Calculated properties

crystal, symmetry, case, method, remark, result
Mg₂Ni₃Al, No. 166, -, r²SCAN, -, hyperbolic window width 0.00 eV; absorptive part ε2 of the interband dielectric function averaged from 800 to 2500 nm 54
Ga₃AlSbAs₃, No. 156, -, SevenNet-l3i5 (machine-learned potential), -, B0 54 GPa
TaSe₅, No. 63, ε_biax = +1% in the (100) plane, r2SCAN+D3(BJ), -, average DOS within approximately ±0.4 eV of the Fermi level 0.327 states/eV per atom; strain energy Es 1.000 meV/atom; average in-plane stress (tensile positive) 0.614 GPa
full-Heusler Fe2NbAl, Fm-3m, -, r2SCAN shifted to the HSE06 gap, -, α_dir(589 nm) 34 per μm; η_max of an ideal 0.5 μm thick solar cell (direct transitions only) 31.6 %
24R-SiC, R3m, "P on C's site, site 3a at 0 0 0.11, in the growth that favours it most", r2SCAN with HSE06 band edges, -, charge-state +1 formation energy (EF at the VB maximum) -0.07 eV; charge-state 0 formation energy (EF at the VB maximum) 2.47 eV
Cs₂SnCl₂At₂, No. 139, -, WC, doubtful: it includes the strain energy of another functional's geometry, enthalpy of formation -1.39 eV atom⁻¹
Cs₂HfF₆ (cesium hexafluorohafnate), No. 164, n-type carriers, r2SCAN with spin–orbit coupling, -, "Seebeck coefficient (1e+18 cm⁻³ doping, 900 K) -759 μV K⁻¹; Seebeck coefficient (1e+19 cm⁻³ doping, 900 K) -560 μV K⁻¹; Seebeck coefficient (1e+20 cm⁻³ doping, 900 K) -365 μV K⁻¹; Seebeck coefficient (1e+21 cm⁻³ doping, 900 K) -185 μV K⁻¹"
BaNCOI, No. 62, "(001) surface, 17.7 Å thin film", r²SCAN, -, surface electron affinity χ 1.20 eV
LiScRhP, No. 216, -, PET-MAD-S 1.6 (machine-learned potential), -, volume 14.0 Å^3/atom
K₃LuV₂O₈, No. 164, holes, HSE06 with spin–orbit coupling, -, "Seebeck coefficient (1e+18 cm⁻³ doping, 600 K) 814 μV K⁻¹; Seebeck coefficient (1e+19 cm⁻³ doping, 600 K) 616 μV K⁻¹; Seebeck coefficient (1e+20 cm⁻³ doping, 600 K) 417 μV K⁻¹; Seebeck coefficient (1e+21 cm⁻³ doping, 600 K) 218 μV K⁻¹"
Sc₂Mg₂Ni, No. 139, -, r²SCAN, -, imaginary dielectric function ε2 (interband only) at 0.5 eV 57; imaginary dielectric function ε2 (interband only) at 0.75 eV 42; imaginary dielectric function ε2 (interband only) at 1 eV 28; imaginary dielectric function ε2 (interband only) at 1.25 eV 29; imaginary dielectric function ε2 (interband only) at 1.5 eV 24; imaginary dielectric function ε2 (interband only) at 2 eV 17
MnGa₂Se₄ (manganese gallium selenide), No. 111, "(110) surface, top layer half a layer of MnSe₂, then Se, from the bulk band edges", HSE, -, surface electron affinity χ 4.75 eV
Ba₂ZnBi₂, No. 72, -, r2SCAN with spin–orbit coupling, "The undoped crystal's own electrons and holes change the coefficient by 10 μV/K or more up to 10²⁰ per cm³ at 300 K, up to 10²⁰ at 600 K and up to 10²⁰ at 900 K, and the second set's often at heavier doping and lower temperature too. Those values hang on the overlap, and on giving electrons and holes the same relaxation time. r2SCAN can close a real gap. HSE06 gives these bands no gap", "σ/τ (undoped, 300 K) 6.6 ×10¹⁸ per Ω m s; σ/τ (undoped, 600 K) 9.3 ×10¹⁸ per Ω m s; σ/τ (undoped, 900 K) 13 ×10¹⁸ per Ω m s"
a-Ge₂₅Sb₁₅Te₆₀, -, -, r2SCAN+rVV10, a learned potential made the glass, density 5.585 g/cc; modulus of elasticity 21.958 GPa; average CN 2.726; average bond length d_avg 2.756 angstrom; ΔE_form 0.033 eV atom⁻¹
Sc₄BSeS₂, No. 119, -, r²SCAN, -, imaginary dielectric function ε2 (interband only) at 0.5 eV 11; imaginary dielectric function ε2 (interband only) at 0.75 eV 6.5; imaginary dielectric function ε2 (interband only) at 1 eV 11; imaginary dielectric function ε2 (interband only) at 1.25 eV 15; imaginary dielectric function ε2 (interband only) at 1.5 eV 12; imaginary dielectric function ε2 (interband only) at 2 eV 8.2
Ca₂ZnMnO₅, No. 36, -, r2SCAN+U, -, Curie–Weiss θ 98 K
HoD3-type terbium trihydride, -, -, r2SCAN with spin–orbit coupling, "The undoped crystal's own electrons and holes change the coefficient by 10 μV/K or more up to 10¹⁹ per cm³ at 300 K, up to 10¹⁹ at 600 K and up to 10²⁰ at 900 K, and the second set's often at heavier doping and lower temperature too. Those values hang on the gap, and on giving electrons and holes the same relaxation time. r2SCAN can close a real gap. In the DFT code and without spin-orbit coupling, HSE06 gives these bands a gap of 0.27 eV", intrinsic electrical conductivity in the a direction divided by the relaxation time at 300 K 0.65 ×10¹⁸ per Ω m s; intrinsic electrical conductivity in the a direction divided by the relaxation time at 600 K 1.9 ×10¹⁸ per Ω m s; intrinsic electrical conductivity in the a direction divided by the relaxation time at 900 K 3.4 ×10¹⁸ per Ω m s; undoped electrical conductivity over relaxation time along the c axis at 300 K 0.68 ×10¹⁸ per Ω m s; undoped electrical conductivity over relaxation time along the c axis at 600 K 1.9 ×10¹⁸ per Ω m s; undoped electrical conductivity over relaxation time along the c axis at 900 K 3.5 ×10¹⁸ per Ω m s
SrMg₂PAs, No. 156, at the lattice parameters of CaMg₂PAs, HSE, -, theoretical band gap Eg 1.85 eV
AuOF, No. 148, "sulfur dopant on an oxygen site, chemical potential limit: equilibrium with host decomposition phases", r2SCAN with HSE06 band edges, -, formation energy (EF = Eg/2) 4.16 eV
CsRbCu₄V₂S₈, No. 6, -, PET-OMAD-S+D3(BJ) (machine-learned potential), -, transverse sound velocity vt of the polycrystalline aggregate 1.663 km/s; θD from elastic constants 202.3 K
LaGaAl₂, No. 40, -, r²SCAN, -, number of electrons in occupied 5d states per La atom 2.4; barycentre of the filled part of the La 5d band referenced to the Fermi energy -1.89 eV; number of electrons in occupied 4f states per La atom 0.1; barycentre of the filled part of the La 4f band referenced to the Fermi energy -1.29 eV; number of electrons in occupied 4s states per Ga atom 1.1; barycentre of the filled part of the Ga 4s band referenced to the Fermi energy -5.91 eV
AgAlTeSe, No. 24, -, r2SCAN with spin–orbit coupling, -, intrinsic Seebeck coefficient at 900 K -660 μV K⁻¹
Ba2LaTaO6, C2/m, holes, r2SCAN with spin–orbit coupling, -, "Seebeck coefficient (1e+18 cm⁻³ doping, 600 K) 833 μV K⁻¹; Seebeck coefficient (1e+19 cm⁻³ doping, 600 K) 634 μV K⁻¹; Seebeck coefficient (1e+20 cm⁻³ doping, 600 K) 436 μV K⁻¹; Seebeck coefficient (1e+21 cm⁻³ doping, 600 K) 241 μV K⁻¹"
Sc₂Ni₅AlB₂, No. 127, -, r²SCAN, -, imaginary dielectric function ε2 (interband only) at 0.5 eV 79; imaginary dielectric function ε2 (interband only) at 0.75 eV 36; imaginary dielectric function ε2 (interband only) at 1 eV 24; imaginary dielectric function ε2 (interband only) at 1.25 eV 16; imaginary dielectric function ε2 (interband only) at 1.5 eV 14; imaginary dielectric function ε2 (interband only) at 2 eV 11